DFT results

According to r²SCAN with spin–orbit coupling, tetragonal CoNi₄Cu (space group P4/mmm) has a m_orb(Co) for M ∥ c of 0.085 Bohr magnetons and a m_L(Co) with spins along the a direction of 0.071 Bohr magnetons. According to r²SCAN, Ca2RhPtP2 (space group Pmc21) has an ω_p of 2.64 eV, a r.m.s. Fermi speed of 2.67 ×10⁵ m/s, a bulk resistivity × electron mean free path of 20.8 ×10⁻¹⁶ Ω m², a smallest principal plasma frequency of 1.93 eV, a maximum plasma frequency of 3.29 eV and a resistivity–mean free path product along the best axis of 14.4 ×10⁻¹⁶ Ω m². According to HSE, monoclinic Cu₂Ga₂SeTe₃ (space group C2) (ε_biax = -2.4% in the (001) plane) has a volume per atom of 25.5 Å³/atom. At the HSE06+BSE level, trigonal Sr₂PdPtO₆ (space group P312) shows a photon energy of the first optically allowed exciton resonance of 2.305 eV. At the r²SCAN level, orthorhombic VRuRhPt (space group Pmmm) shows a V_zz at the V nucleus of 0.80 ×10²¹ V/m², an electric field gradient asymmetry η at the vanadium nucleus of 0.30, a V quadrupolar coupling magnitude of 1.01 MHz, a highest pure quadrupole resonance frequency of vanadium of 0.214 MHz and a V_zz at the Ru nucleus of -3.71 ×10²¹ V/m². According to r²SCAN+rVV10 with HSE06 band edges, the CdS(101̄0) (P6₃mc)/Lu₂SiO₅(101̄) (C2/c) heterointerface has a VBO (CdS − Lu₂SiO₅) of 1.90 eV and a CBO (CdS − Lu₂SiO₅) of -2.43 eV. At the r²SCAN level, Cr2FeNi (space group Pmmm) shows a Bader volume averaged over Cr sites of 11.6 Å^3, a Bader volume averaged over Fe sites of 12.6 Å^3 and a Bader volume averaged over Ni sites of 13.8 Å^3. According to r²SCAN+rVV10 with HSE06 band edges, Pb(111)/SrF₂(111) (fluorite type) has an electron barrier height of 3.48 eV.